First-principles data

| Compound | Space group | Theory | Result |
|---|---|---|---|
| Sr3Zn2Ge2 | C2/m | r2SCAN | hull distance 86 meV per atom; cohesion energy 2.80 eV atom⁻¹; N(EF) 0.46 per eV per atom; γ_band 7.56 mJ/(mol K²); density 4.69 g/cm³ |
| TaSbSe4 | C2/m | r2SCAN+rVV10 | hull distance 21 meV per atom; cohesion energy 4.24 eV atom⁻¹; N(EF) 0.18 per eV per atom; γ_band 2.52 mJ/(mol K²); density 6.69 g/cm³; formation energy per atom including spin-orbit coupling -0.583 eV atom⁻¹ |
| Pd3Pt | Cmmm | r2SCAN | hull distance 0.0 meV per atom; cohesion energy 4.52 eV atom⁻¹; N(EF) 1.46 per eV per atom; γ_band 13.72 mJ/(mol K²); density 14.21 g/cm³; formation energy per atom including spin-orbit coupling -0.030 eV atom⁻¹ |
| ZrZnGe | Pnma | r2SCAN | hull distance 24 meV per atom; cohesion energy 4.26 eV atom⁻¹; N(EF) 0.13 per eV per atom; γ_band 0.93 mJ/(mol K²); density 7.43 g/cm³ |
| L12 CrNi3 | - | r2SCAN | hull distance 22 meV per atom; cohesion energy 4.34 eV atom⁻¹; N(EF) 1.03 per eV per atom; γ_band 9.76 mJ/(mol K²); density 8.62 g/cm³ |
| CaNiRhGa2 | I-4m2 | r2SCAN | hull distance 30 meV per atom; cohesion energy 4.18 eV atom⁻¹; N(EF) 0.40 per eV per atom; γ_band 4.70 mJ/(mol K²); density 6.55 g/cm³ |
| Sr4Cu | Pm-3m | r2SCAN | hull distance 47 meV per atom; cohesion energy 2.20 eV atom⁻¹; N(EF) 0.78 per eV per atom; γ_band 9.25 mJ/(mol K²); density 2.93 g/cm³ |
| Zr4Ta3 | I4/mmm | r2SCAN | hull distance 141 meV per atom; cohesion energy 6.53 eV atom⁻¹; N(EF) 1.42 per eV per atom; γ_band 23.52 mJ/(mol K²); density 10.33 g/cm³; formation energy per atom including spin-orbit coupling 0.136 eV atom⁻¹ |